Simulation summary

According to r2SCAN+rVV10, RbBaCrS4 (P21/m) has a field gradient Vzz (Rb) of -2.58 ×10²¹ V/m², a field gradient's asymmetry (Rb) of 0.45, a quadrupole coupling size (Rb) of 8.31 MHz, a highest NQR line (Rb) of 4.29 MHz, a field gradient Vzz (Ba) of -4.92 ×10²¹ V/m² and a field gradient's asymmetry (Ba) of 0.84.

At the r2SCAN level, KNO₃ (potassium nitrate) (R3m) shows a bulk modulus of 18 GPa.

According to r2SCAN, ScNbRuRh (F-43m) has an energy of formation of -0.59 eV per atom.

At the r2SCAN level, Cu2AlSe2S (Cc) shows a shear modulus of 25.4 GPa, a Young's modulus of 68.6 GPa, a Poisson ratio of 0.35, a density of 4.73 g/cm³, a hydrostatic bulk modulus of 76.1 GPa and a universal anisotropy index of 1.1.

According to r2SCAN, against HSE06's band edges, the sodium interstitial in YOF (yttrium oxyfluoride) (Pnma) has a defect's donor level, below the conduction-band bottom of 1.15 eV and a defect's deepest level, from the nearer band edge of 1.15 eV.

At the r2SCAN level, AgZr₅Sb₃ (P6₃/mcm) (remark: metallic, and in good metals electrons carry most of the heat) shows a bulk over shear modulus of 1.86, a longitudinal sound speed of 5.10 km/s, a transverse sound speed of 2.85 km/s, a mean sound speed of 3.17 km/s, a Debye temperature of 340 K and a minimum lattice thermal conductivity of 0.78 W/(m K).

At the r2SCAN level, ordered Ta₀.₅Nb₀.₅Ni₂Ir (Amm2) (remark: metallic, and in good metals electrons carry most of the heat) shows a bulk over shear modulus of 2.36, a longitudinal sound speed of 5.47 km/s, a transverse sound speed of 2.84 km/s, a mean sound speed of 3.18 km/s, a Debye temperature of 402 K and a minimum lattice thermal conductivity of 1.1 W/(m K).

According to r2SCAN+rVV10, gallium-germanium-selenium glass (15 at.% Ga, 20 at.% Ge and 65 at.% Se) (remark: a learned potential made the glass; its conductivities tend to be high) has a Cahill-Pohl minimum thermal conductivity at 300 K of 0.31 W/(m K), a Cahill-Pohl minimum thermal conductivity at high temperature of 0.31 W/(m K), a longitudinal speed of sound of 2.51 km/s and a transverse speed of sound of 1.39 km/s.